sodium hexafluoroantimonate (No. 225), uniaxial strain ∥ [111]: +3%, transverse dimensions constant
functional: GGA-PBEsol
effective mass of electrons: 0.88 m_0

TiSiC2 (P3m1)
functional: LDA
remark: doubtful
effective mass of electrons: 0.28 m_0

InB3N4 (No. 215), +1.5% equibiaxial strain in (001), other strain components zero
functional: r²SCAN
effective mass of electrons: 0.83 m_0

sphalerite zinc selenide
functional: LDA
effective mass of electrons: 0.08 m_0
expt.: electron mass = 0.17 m_e (zincblende, 300 K, density-of-states)

Rb2Pd3Se4 (Fmmm)
functional: r2SCAN+rVV10
effective mass of electrons: 0.76 m_0

ScInN2 (R3m)
functional: r2SCAN+rVV10
effective mass of electrons: 0.21 m_0

InGaN2 (No. 156)
functional: GGA-PBEsol
effective mass of electrons: 0.05 m_0

Ga2GeSe2 (No. 156)
functional: r2SCAN+rVV10
effective mass of electrons: 0.13 m_0

silver plumbite (No. 15), -4.5% equibiaxial strain in (001), other strain components zero
functional: GGA-PBE
effective mass of electrons: 0.44 m_0

ZrOS (P213)
functional: GGA-PBEsol
effective mass of electrons: 0.87 m_0

Cd2SSe (No. 115), biaxially strained by -2.4% in the (001) plane
functional: RPBE
effective mass of electrons: 0.11 m_0

Ac2CoFeO6 (No. 12)
functional: r2SCAN+U
effective mass of electrons: 1.13 m_0